Calculated properties

crystal & symmetry & functional & result \\
\hline
InGaMoO$_6$ (indium gallium molybdenum oxide) & P4$_2$nm, #102 & DFT (r2SCAN) & electron mass (in the ab plane) 1.3 m_e; electron mass (along c) 0.53 m_e \\
K2Ir(NH3)Cl5 & Pnma & DFT (r2SCAN) & electron mass (along b) 0.71 m_e; electron mass (along a) 1.4 m_e; electron mass (along c) 1.4 m_e \\
RaSr$_2$F$_6$ (radium strontium fluoride) & I4/mmm, #139 & DFT (r2SCAN) & electron mass (in the ab plane) 0.51 m_e; electron mass (along c) 0.89 m_e \\
LiAcC$_2$O$_6$ & C2/c, #15 & DFT (r2SCAN) & electron mass (at 18° from the normal to the ab plane) 1.9 m_e; electron mass (along b) 3.5 m_e; electron mass (at 18° from a) 4.0 m_e \\
Ba2SnTe2F2 & P-4m2 & r2SCAN+rVV10 & electron mass (in the ab plane) 1.4 m_e; electron mass (along c) 0.97 m_e \\
CsIBr$_2$ & R$\bar{3}$m, #166 & r2SCAN+rVV10 & electron mass (in the ab plane) 2.5 m_e; electron mass (along c) 0.89 m_e \\
MnCsGe$_2$Br$_8$ & P$\bar{1}$, #2 & r2SCAN+U+rVV10 & electron mass (at 9° from a) 0.93 m_e; electron mass (at 10° from the normal to the ac plane) 3.2 m_e \\
Ni$_2$TeO$_3$Cl$_2$ & P2$_1$/m, #11 & r2SCAN+U+rVV10 & electron mass (at 8° from [101]) 4.5 m_e; electron mass (at 19° from [10−1]) 6.7 m_e; electron mass (along b) 8.0 m_e \\